Calculated properties

* SnMnAg2S4 (space group Pmn2_1): DFT (r2SCAN) elastic constant (C44) 12.2 GPa, elastic constant (C55) 11.8 GPa, elastic constant (C66) 11.4 GPa
* TiO2-B, nickel at the titanium position, Wyckoff position 4i (0.1, 0, 0.21): r²SCAN with HSE06 band edges emission width at 300 K (electron capture at charge -1) 0.65 eV